At the r2SCAN+rVV10 level, CuAu-I InAlAs2(001) surface (terminated by half a layer of In over As) shows a calculated energy gap at the surface of 1.09 eV.

At the r2SCAN+U level, tetragonal Ca2FeO3Cl(101) surface [P4/nmm] (terminated by O over Fe) shows a calculated energy gap at the surface of 2.26 eV.